PBEsol+DMFT run on Sn4PdRhBa2 (space group Amm2) finished: linear specific heat coefficient γ = 9.312 mJ/(mol K²)
DFT-r2SCAN run on YPdPt2Ga2 (space group P-3m1) finished: hull distance = 0.0 meV/atom, cohesive energy E_c = 5.22 eV/atom, electronic density of states at the Fermi level N(E_F) = 0.37 per eV per atom, bare electronic specific heat coefficient γ = 5.28 mJ/(mol K²), calculated density = 11.52 g/cc, formation enthalpy with spin-orbit coupling = -0.987 eV/atom
DFT-r2SCAN run on In-alloyed AuSn (In site fraction 2/10 on the Sn sublattice) finished: relative volume of formation = 1.61 %, formation enthalpy ΔH_f = -0.216 eV/atom, energy relative to competing phases = -0.011 eV/atom
DFT-r2SCAN run on Ni2Mg5Ca (space group Immm) finished: hull distance = 96 meV/atom, cohesive energy E_c = 2.53 eV/atom, electronic density of states at the Fermi level N(E_F) = 0.57 per eV per atom, bare electronic specific heat coefficient γ = 10.72 mJ/(mol K²), calculated density = 2.80 g/cc
DFT-r2SCAN run on ScRuRhIn (space group F-43m) finished: hull distance = 24 meV/atom, cohesive energy E_c = 5.17 eV/atom, electronic density of states at the Fermi level N(E_F) = 0.63 per eV per atom, bare electronic specific heat coefficient γ = 5.88 mJ/(mol K²), calculated density = 9.22 g/cc
PBEsol+DMFT run on ordered Pd4Te0.5Se0.5 (space group C2), biaxially strained by +1% in the (001) plane finished: linear specific heat coefficient γ = 8.045 mJ/(mol K²)
DFT-r2SCAN run on Pd5Ag4Au (space group P4/mmm) finished: hull distance = 20 meV/atom, cohesive energy E_c = 3.61 eV/atom, electronic density of states at the Fermi level N(E_F) = 0.39 per eV per atom, bare electronic specific heat coefficient γ = 9.1 mJ/(mol K²), calculated density = 12.03 g/cc, formation enthalpy with spin-orbit coupling = -0.070 eV/atom
DFT-r2SCAN run on HfGe3O8 (space group Cmmm) finished: softest optical mode frequency at q = 0 (negative if unstable) = 90.41 cm^-1, average linear CTE at room temperature = 4.098 ppm/°C, macroscopic Grüneisen parameter at room temperature = 1.012, heat capacity C_p at room temperature = 213.5 J/(mol K), 298.15 K entropy = 185.5 J/(mol K)
r²SCAN+rVV10, harmonic run on Ta2Ba3O7 (space group I4/mmm) finished: r2SCAN ratio of the top to the bottom of the first phonon gap (1 if gapless) = 1.13, DFT-r2SCAN zero point energy = 53.4 meV/atom, vibrational contribution to the entropy at 298 K using the r²SCAN functional = 293 J/(mol K)
PET-OMAD-S (machine-learned potential) run on calcite-type gallium borate (GaBO3) (space group R-3c) finished: average linear CTE at room temperature = 6.663 ppm/°C, macroscopic Grüneisen parameter at room temperature = 1.265, heat capacity C_p at room temperature = 78.95 J/(mol K), 298.15 K entropy = 66.65 J/(mol K)
DFT-r2SCAN run on Al2Cu3Ni3 (space group Pmmm) finished: hull distance = 24 meV/atom, cohesive energy E_c = 4.44 eV/atom, electronic density of states at the Fermi level N(E_F) = 0.30 per eV per atom, bare electronic specific heat coefficient γ = 5.60 mJ/(mol K²), calculated density = 7.66 g/cc
DFT-r2SCAN run on Pd4MgSr2Ge3 (space group P-4m2) finished: hull distance = 30 meV/atom, cohesive energy E_c = 4.06 eV/atom, electronic density of states at the Fermi level N(E_F) = 0.52 per eV per atom, bare electronic specific heat coefficient γ = 12.3 mJ/(mol K²), calculated density = 6.97 g/cc
DFT-r2SCAN run on Ga3RhScY2Ge2 (space group Amm2) finished: hull distance = 4 meV/atom, cohesive energy E_c = 4.65 eV/atom, electronic density of states at the Fermi level N(E_F) = 0.25 per eV per atom, bare electronic specific heat coefficient γ = 5.22 mJ/(mol K²), calculated density = 6.69 g/cc
DFT-r2SCAN run on FeYbCaN2 (space group C2/m) finished: hull distance = 91 meV/atom, cohesive energy E_c = 4.65 eV/atom, electronic density of states at the Fermi level N(E_F) = 0.68 per eV per atom, bare electronic specific heat coefficient γ = 8.05 mJ/(mol K²), calculated density = 6.57 g/cc, formation enthalpy with spin-orbit coupling = -1.000 eV/atom
DFT-r2SCAN run on Ru4TaZr3 (space group R-3m) finished: hull distance = 20 meV/atom, cohesive energy E_c = 6.90 eV/atom, electronic density of states at the Fermi level N(E_F) = 0.47 per eV per atom, bare electronic specific heat coefficient γ = 8.88 mJ/(mol K²), calculated density = 10.58 g/cc, formation enthalpy with spin-orbit coupling = -0.629 eV/atom
DFT-r2SCAN run on Co5LaP2 (space group Immm) finished: hull distance = 186 meV/atom, cohesive energy E_c = 4.74 eV/atom, electronic density of states at the Fermi level N(E_F) = 0.67 per eV per atom, bare electronic specific heat coefficient γ = 12.72 mJ/(mol K²), calculated density = 7.84 g/cc